crystal  symmetry  system  functional  remark  result
Nb$_{2}$ZrO$_{5}$  C2/m  -  r²SCAN  -  largest site-resolved magnetic moment 0.20 μ_B; magnetization 0.00 T; energy advantage of parallel spin alignment over the best alternative arrangement -4 meV per magnetic atom
TaAsO$_{4}$  P-1  -  r²SCAN  -  elastic tensor component C$_{45}$ -1.7 GPa; elastic tensor component C$_{46}$ 2.6 GPa; elastic tensor component C$_{56}$ 1.2 GPa
Ga$_{3}$Zn$_{4}$La$_{2}$Ge  P-4m2  -  r²SCAN  metallic, and in good metals electrons carry most of the heat  longitudinal speed of sound 4.33 km/s; shear sound velocity 2.36 km/s; v$_{m}$ 2.64 km/s; Debye temperature θ$_{D}$ 291 K; minimum lattice thermal conductivity 0.69 W/m·K
Ca$_{2}$P$_{2}$S$_{6}$  P2$_{1}$/c  $\mathrm{V_{S}}$, 4e site, x = 0.27, y = 0.69, z = 0.95, in the growth limit that most favours the defect  r2SCAN with HSE06 band edges  further charges may be stable  formation energy with the Fermi level at midgap 0.82 eV
Sn$_{3}$P$_{4}$O$_{14}$  P2$_{1}$/c  T = 300 K  r²SCAN  -  force from third-order IFCs as % of that from second-order IFCs at classical thermal displacements 13; % of heat-carrying phonon scattering from 4ph processes 16; off-diagonal contribution to lattice thermal conductivity in percent 18
K$_{3}$VO$_{8}$C  Cm  electrons in the conduction band  HSE06+SOC  The electrons are so heavy that they may hop rather than move in bands, which the calculation assumes  S at carrier concentration 1e+18 cm⁻³ and T = 600 K -777 μV K⁻¹; S at carrier concentration 1e+19 cm⁻³ and T = 600 K -579 μV K⁻¹; S at carrier concentration 1e+20 cm⁻³ and T = 600 K -380 μV K⁻¹; S at carrier concentration 1e+21 cm⁻³ and T = 600 K -176 μV K⁻¹
ordered BaSe$_{0.75}$S$_{0.25}$  R-3m  T = 300 K  r2SCAN+rVV10  -  phonon frequency below which 50% of the heat is carried 52 1/cm; phonon frequency below which 90% of the heat is carried 92 1/cm
Sn$_{2}$CrBaF$_{8}$  P-1  -  r2SCAN+U+rVV10 shifted to the HSE06 gap  -  photon energy at which the direct absorption coefficient reaches 1 μm⁻¹ 3.81 eV; calculated energy difference ΔE (absorption onset minus band gap) 0.26 eV; photon energy at which the direct absorption coefficient reaches 10 μm⁻¹ 4.33 eV; direct-transition absorption coefficient α(589 nm) 0.00 per μm; theoretical maximum power conversion efficiency of a 0.5 μm thick solar cell from direct absorption 0.4 %
HfGeTe$_{4}$  Cmc2$_{1}$  -  Boltzmann equation in r2SCAN+rVV10  -  ratio of coherence conductivity κ$_{c}$ to total lattice thermal conductivity κ$_{L}$ at 300 K (BTE with the r2SCAN functional) 1.00 %; max/min LTC anisotropy at 300 K (DFT-r2SCAN + BTE) 6.67; minimum over directions of the lattice thermal conductivity (LTC) at 300 K using r²SCAN with a dispersion correction 0.96 W/m·K; mean fractional phonon linewidth ⟨Γ/ω⟩ at T = 300 K from vdW-corrected r²SCAN 1.3 %; isotropic average of the lattice thermal conductivity tensor at 300 K (Boltzmann transport, r2SCAN meta-GGA) 3.27 W/m·K
TaSrO$_{3}$  Imma  -  HSE  -  calculated E$_{g}$ 0.00 eV
amorphous Ge$_{23}$Te$_{38}$Se$_{39}$ (at.%)  -  -  r2SCAN+rVV10  a learned potential made the glass; its conductivities tend to be high  Cahill-Pohl minimum thermal conductivity at 300 K 0.24 W/m·K; Cahill-Pohl minimum thermal conductivity at high temperature 0.24 W/m·K; longitudinal speed of sound 2.16 km/s; transverse sound velocity v$_{t}$ 1.17 km/s
C$_{8}$H$_{20}$ClCrNO$_{3}$  C2  -  r2SCAN+rVV10  -  E$_{form}$ -0.41 eV atom⁻¹
C$_{2}$H$_{7}$N$_{3}$O$_{2}$  P-1  4 GPa  r2SCAN+D3(BJ)  -  electron band mass 2.82 m_e
Ir$_{2}$Co$_{7}$Fe  P-1  -  r²SCAN  -  E$_{form}$ 0.00 eV atom⁻¹
RuScGe$_{2}$  Pbam  -  r²SCAN  -  4p orbital population per Ge atom (occupied states) 2.8; normalized first moment of the occupied Ge 4p projected density of states about E$_{F}$ -3.47 eV
ordered Mg$_{0.5}$Zn$_{0.375}$Cd$_{0.125}$Se  C2  +4.5% uniaxial strain parallel to [001]  r²SCAN  -  harmonic average of the effective mass of holes over crystal directions 0.436 m_e; ΔE vs. the undeformed cell 8.172 meV/atom; uniaxial normal stress (compression negative) 2.325 GPa